Simulation summary

| Compound | Space group | Functional | Remark | Result |
|---|---|---|---|---|
| In2Ga4PBi5 | P3m1 | DFT-LDA | - | unit cell volume 364.3 Å³; number of formula units Z 1 |
| Al2In3NP4 | R3m | PET-OMat-S (machine-learned potential) | - | unit-cell volume (hexagonal axes, Z = 3) 659.9 Å³ |
| Pd4SiGe | Imma | r²SCAN+SOC | - | unit cell volume 360.9 Å³; number of formula units Z 4; volume per atom 15.04 Å³ |
| SnLaSe | P4/nmm | r2SCAN meta-GGA | - | volume of the unit cell (6 atoms) 171.9 Å³ |
| AlCuTeSe | P222_1 | r²SCAN+rVV10 | - | cell volume (Z = 2) 192.8 Å³ |
| Au4NBr | P-43m | PET-OMat-S (machine-learned potential) | - | volume of the conventional unit cell (Z = 1) 140.3 Å³; volume per atom 23.38 Å³ |
| ordered Ba0.5Ca1.5Ag2SeTeF2 | I4mm | SevenNet-l3i5 (machine-learned potential) | - | volume of the conventional unit cell (32 atoms) 686.3 Å³; volume per atom 21.45 Å³ |
| WTaB2 | R-3m | PET-OMAD-S (machine-learned potential) | - | unit cell volume (hexagonal axes, 12 atoms) 136.5 Å³ |
| Sc2BGe2 | I4/mmm | SevenNet-0 (machine-learned potential) | doubtful: it relaxed to a cell whose proportions differ from the given one's by over 8% | unit cell volume 219.6 Å³; number of formula units Z 2 |
| Mg3Y3PdAgAl | P-6 | SevenNet-0 (machine-learned potential) | - | unit cell volume (Z = 1) 207.7 Å³ |
| LaScGa4 | P6/mmm | r2SCAN meta-GGA | - | unit cell volume 122.0 Å³; number of atoms in the cell 6 |
| K3SrPu2O9 | Cm | r²SCAN+U | - | cell volume V (30 atoms) 487.8 Å³ |